Computed values

1. NbWMo$_3$ (Cmcm, No. 63): r²SCAN volume of the conventional unit cell 321.9 Å³, number of formula units Z 4
2. ZrVMoGa$_4$ (I$\bar{4}$m2, No. 119): HSE06 volume of the conventional unit cell (Z = 2) 218.8 Å³
3. CuSnAl (Fmmm, No. 69): PBEsol volume of the conventional unit cell 417.9 Å³, number of atoms in the cell 24
4. GdMoO$_3$ (Pnma, No. 62): r²SCAN+U volume of the conventional unit cell 252.6 Å³, number of atoms in the cell 20
5. HfRe$_2$ (P6$_3$/mmc, No. 194): r²SCAN volume of the conventional unit cell 204.6 Å³, number of formula units Z 4
6. Na$_2$MgC$_4$ (I$\bar{4}$m2, No. 119): r²SCAN volume of the conventional unit cell (Z = 2) 267.7 Å³
7. Ca6Zr5TiF36 (C2/m): PBE0 volume of the conventional unit cell 1841 Å³, number of atoms in the cell 96
8. Mo$_4$WAl (C2/m, No. 12): SevenNet-0 (machine-learned potential) volume of the conventional unit cell 190.6 Å³, number of formula units Z 2, volume per atom 15.88 Å³
9. SrAu$_2$P$_2$ (I4/mmm, No. 139): PET-OMat-S (machine-learned potential) volume of the conventional unit cell (10 atoms) 206.0 Å³
10. VMoSi$_3$Ge (Cm, No. 8): r²SCAN volume of the conventional unit cell 161.1 Å³, number of atoms in the cell 12
11. Rb$_2$FeBr$_4$ (I4/mmm, No. 139): r²SCAN (remark: not the ground state) volume of the conventional unit cell (14 atoms) 473.3 Å³
12. marcasite osmium dinitride: PBEsol volume of the conventional unit cell (6 atoms) 53.59 Å³, volume per atom 8.932 Å³
13. lead(II) sulfide (I4/mmm, No. 139): LDA volume of the conventional unit cell 99.42 Å³, number of atoms in the cell 4
14. ordered Sn$_{0.25}$Si$_{0.75}$ (P$\bar{4}$m2, No. 115): MACE-MPA-0 (machine-learned potential) volume of the conventional unit cell 95.91 Å³, number of atoms in the cell 4, volume per atom 23.98 Å³
15. AGSe (P$\bar{4}$m2, No. 115): AM05 volume of the conventional unit cell 101.4 Å³, number of formula units Z 1, volume per atom 25.34 Å³
16. YAu$_2$ (I4/mmm, No. 139): PET-OMat (a learned potential that was trained on PBE), at its own relaxed structure and not DFT's volume of the conventional unit cell 127.3 Å³, number of atoms in the cell 6
17. MgZrO3 (Amm2): rigid-ion Morse (force field) (remark: doubtful: it relaxed to a cell whose proportions differ from the given one's by over 8%) volume of the conventional unit cell (10 atoms) 141.5 Å³
18. monoclinic nickel diphosphide: r²SCAN volume of the conventional unit cell (Z = 4) 176.3 Å³
19. Hf$_4$CuGa (P4/mcc, No. 124): r²SCAN volume of the conventional unit cell 228.9 Å³, number of formula units Z 2
20. MgYAuCu (F-43m): LDA volume of the conventional unit cell (Z = 4) 292.1 Å³
21. NaPoS$_2$ (I4$_1$/amd, No. 141): PBEsol volume of the conventional unit cell 373.5 Å³, number of formula units Z 4
22. TaTi3Mo2Pt2 (I4mm): r²SCAN volume of the conventional unit cell (Z = 2) 254.1 Å³
23. BaSrFeSbO$_6$ (F$\bar{4}$3m, No. 216): mBEEF volume of the conventional unit cell 521.8 Å³, number of formula units Z 4
24. Na2NiHfO4 (C2/c): r²SCAN+U volume of the conventional unit cell 361.9 Å³, number of formula units Z 4, volume per atom 11.31 Å³
25. Y4CTe2 (C2/m): PBEsol volume of the conventional unit cell 335.5 Å³, number of formula units Z 2
26. Ta$_3$AlC$_2$ MAX phase: PBE volume of the conventional unit cell (12 atoms) 159.3 Å³
27. LuV$_4$Co$_3$O$_{12}$ (C2/m, No. 12): PBE+U volume of the conventional unit cell (40 atoms) 414.0 Å³, volume per atom 10.35 Å³
28. RbCdSbBr5Cl (P1): PET-OMat-S+D3(BJ) (machine-learned potential) volume of the conventional unit cell 316.2 Å³, number of formula units Z 1
29. WIr$_2$Ni (I4/mmm, No. 139): r²SCAN volume of the conventional unit cell 109.6 Å³, number of atoms in the cell 8
30. Co$_2$WAl$_3$ (P$\bar{4}$m2, No. 115): MACE-MPA-0 (machine-learned potential) volume of the conventional unit cell 91.01 Å³, number of atoms in the cell 6, volume per atom 15.17 Å³
31. AlB2-type manganese diboride (P6/mmm, No. 191): r²SCAN+rVV10 volume of the conventional unit cell (Z = 1) 23.47 Å³
32. La$_6$FeNi$_2$ (P2$_1$/c, No. 14): r²SCAN volume of the conventional unit cell (Z = 2) 518.2 Å³